First-principles data

the copper silicide Cu8Si in #139 was studied in optB86b-vdW, where its total spin moment per formula unit equals 0.00 μB.
Within r2SCAN+D4, AsBr7CdZn in #186 is found to have a magnetic moment of 0.00 μB per formula unit.
the lithium titanium oxide Li2TiO3 in #12 was studied in r2SCAN+U, where its magnetic moment per formula unit equals 0.00 μB.
Within r²SCAN, the yttrium nickel silicide Y2NiSi in #11 is found to have a magnetic moment of 0.00 μB/formula unit.